Simulation summary

copper metaphosphate (CuP2O6) (space group C2/c), at 300 K; DFT (r2SCAN); lattice thermal conductivity of a polycrystal with 100 nm grains 1.4 W m⁻¹ K⁻¹; volumetric heat capacity at constant volume 2.20 MJ/(m³ K)